First-principles data

Within spin-polarised G0W0 from HSE06 (with PBEsol+U's spin-orbit coupling added), CaTi2O4-type Fe3O4 is found to have a conduction band edge spin splitting (HSE06+G0W0 with SOC) of 0.00 eV, a HSE06+G0W0 band gap with spin-orbit coupling of 1.33 eV and an E(lowest empty d) − E_CBM (G₀W₀/HSE06 + SOC) of 0.00 eV.

O'3-NaNiO2 was studied in spin-polarised G0W0 from HSE06 (with r²SCAN+U's spin-orbit coupling added), where its conduction band edge spin splitting (HSE06+G0W0 with SOC) equals 0.00 eV, its HSE06+G0W0 band gap with spin-orbit coupling equals 2.76 eV and its E(lowest empty d) − E_CBM (G₀W₀/HSE06 + SOC) equals 0.00 eV.